Simulation summary

| formula | symmetry | system | functional | remark | γ_surf [J m⁻²] |
|---|---|---|---|---|---|
| Ba₃Mg₄Y (001) | P4/mmm | - | r²SCAN | - | 0.6 |
| Mo3Co2NiSi3 | P3m1 | (11-20) surface, 3.8 Å film | PET-OMat-S (machine-learned potential) | - | 1.6 |
| As₃Hf₆Rh₇Te₄ (011̄2) | R3 | - | r²SCAN | may be polar | 1.5 |
| As₄B₅Sb (112̄0) | R3m | 6.9 Å thick film | GGA-PBEsol | - | 1.5 |
| Li₂O₄W-I (112̄0) | - | - | r²SCAN | - | 0.5 |
| In₄Sb₃Se (114) | I4̄2m | - | r2SCAN+rVV10 | - | 0.5 |
| GeNi (210) | P2₁3 | spin polarisation off | r²SCAN | - | 0.6 |
| Zr2Co2Al | Immm | (010) surface, 15.6 Å film | SevenNet-l3i5 (machine-learned potential) | - | 2.0 |
| B₂C₂Mg (001) | Cmce | - | r2SCAN+rVV10 | may be polar | 1.8 |
| La₁₅O₁₆S₈Se₄Tc (001) | Pm | - | r²SCAN | - | 0.7 |
| CuGa₂Zr (211) | P4/mmm | - | r²SCAN | - | 1.7 |
| Mn₇N₂Pd (001) | P4/mmm | - | r²SCAN | - | 1.5 |